Computed values

compound & space group & case & theory & calculated gap between filled and empty levels [eV] \\
\hline
Zn2Sn2PSb3 & C2 & Ga substituting for Zn, 1 in 8 & SOGGA & 0.000 \\